Simulation summary

Cu3AuAg2Zn8 in Pm, no. 6 / r²SCAN / unit-cell volume (Z = 1): 209.4 Å³
chalcopyrite AgGaSe2 / r²SCAN / cell volume: 398.0 Å³ / number of atoms in the cell: 16